Simulation summary

HSE06 gives cubic Zn₂AgZr (space group F4̄3m) a unit-cell volume of 274.0 Å³, a number of atoms in the cell of 16 and a volume per atom of 17.12 Å³.

PBEsol predicts that orthorhombic Au₂NiCo₃Mn₂N (space group Fmm2) has a unit-cell volume (36 atoms) of 416.9 Å³.

PBEsol predicts that trigonal Al₆N₂P₃As (space group P3m1) has a unit-cell volume (Z = 1) of 206.7 Å³ and a volume per atom of 17.23 Å³.

PBEsol gives tetragonal InAuTe₂ (space group I4̄2d) a unit-cell volume (Z = 4) of 521.7 Å³ and a volume per atom of 32.61 Å³.

r2SCAN predicts that orthorhombic MoO₄H₂ (space group Fmm2) has a unit-cell volume (Z = 4) of 304.1 Å³ and a volume per atom of 10.86 Å³.

r2SCAN gives orthorhombic Mg₂K₂Te₃ (space group Cmme) a unit-cell volume (28 atoms) of 1054 Å³ and a volume per atom of 37.63 Å³.

HSE06 gives orthorhombic MgGe₂O₅ (space group Pbam) a unit-cell volume of 321.6 Å³, a number of formula units Z of 4 and a volume per atom of 10.05 Å³.

PET-OMAD-S (machine-learned potential) predicts that Ti4Ta2C5 (space group C2/m) has a unit-cell volume of 246.7 Å³, a number of atoms in the cell of 22 and a volume per atom of 11.21 Å³.

r2SCAN gives La2Pt6Ge (space group C2/m) a unit-cell volume of 344.5 Å³ and a number of formula units Z of 2.

r2SCAN predicts that hexagonal CuSrSb (space group P6₃/mmc) has a unit-cell volume of 156.6 Å³ and a number of formula units Z of 2.

r2SCAN gives Ba2SrY3Ag3Al3 (space group Imm2) a unit-cell volume (Z = 2) of 677.5 Å³.

r2SCAN+rVV10 gives Sn3S4 (space group P21/c) a unit-cell volume of 338.7 Å³ and a number of atoms in the cell of 14.

PBEsol predicts that tetragonal barium aluminum niobate (Ba₂AlNbO₆) (space group P4/mmm) has a unit-cell volume (10 atoms) of 126.8 Å³.

LDA gives L10 PdMn (remark: not the ground state) a unit-cell volume of 27.81 Å³ and a number of formula units Z of 1.

SCAN gives CuPt-ordered Ga2PAs (space group R3m) a unit-cell volume (hexagonal axes, 12 atoms) of 259.6 Å³.

r2SCAN gives gamma-iron disilicide a unit-cell volume (Z = 4) of 154.8 Å³ and a volume per atom of 12.90 Å³.